Within PBE force theorem, RuCrSr<sub>2</sub>O<sub>6</sub> (R-3) (transition: Curie) is found to have a Curie-Weiss temperature by the force theorem of -638 K. B8O6Zn (No. 12) (temperature: 300) was studied in Boltzmann equation in PET-MAD, on a structure that the potential relaxed and DFT didn't, where its mean lattice thermal conductivity at 300 K by the Boltzmann equation in a learned potential equals 8.00 W/(m K), its mean lattice thermal conductivity with one isotope of each element at 300 K by the Boltzmann equation in a learned potential equals 8.58 W/(m K), its mean width of the phonons, as a share of their frequency, at 300 K by the Boltzmann equation in a learned potential equals 1.4 %, its share of the lattice thermal conductivity that is tunnelling between modes at 300 K by the Boltzmann equation in a learned potential equals 5 %, its share of the heat-carrying phonons' scattering that is by four-phonon collisions at 300 K by the Boltzmann equation in a learned potential equals 7 % and its free path beyond which half of the heat is carried at 300 K by the Boltzmann equation in a learned potential equals 12.6 nm. Experiment gives unstrained ZnGeN2 (Pna21) a band gap of 3.2 eV. Within GGA-PBEsol, ZnGeN2 (R-3m) (+0.5% biaxial strain in the (0001) plane) is found to have a calculated band gap of 0.71 eV. Within r²SCAN, CoNaGeO<sub>4</sub> (Cmc2<sub>1</sub>) is found to have a volume of 9.3 Å³ per atom.